First-principles data

When tetragonal Sn$_4$Sr$_3$Sb (I4/mcm, tetragonal) is calculated with r2SCAN meta-GGA, the energy above the hull (EAH) is 14 meV atom⁻¹, the atomisation energy per atom is 3.36 eV/atom, the DOS at the Fermi level is 0.54 per eV per atom, the Sommerfeld parameter γ from the bare DOS at E$_F$ is 10.24 mJ/(mol K²), the crystal density is 5.54 g cm⁻³ and the E$_{form}$ (SOC) is -0.741 eV/atom.
We ran r2SCAN meta-GGA on Ca2HfO4 (Pbca) and found that its C$_V$ at 50 K is 20.3 J/(mol K), its C$_V$ at 100 K is 60.2 J/(mol K), its C$_V$ at 200 K is 115.5 J/(mol K), its C$_V$ at 298 K is 141.4 J/(mol K), its C$_V$ at 600 K is 164.5 J/(mol K) and its C$_V$ at 1000 K is 170.8 J/(mol K).